DFT results

La2GeI2 (R-3m); rev-vdW-DF2; cell volume (hexagonal axes, 15 atoms) 555.9 Å³; volume per atom 37.06 Å³
NaNiO2 (P21/c); WC; unit cell volume (Z = 2) 78.22 Å³